Calculated properties

At the r2SCAN+rVV10 with HSE06 band edges level, a vertical HfSSe/WSSe heterostructure of monolayers (remark: this method failed a lab check: barrier for holes) shows a valence-band edge of WSSe above that of HfSSe of 0.944 eV.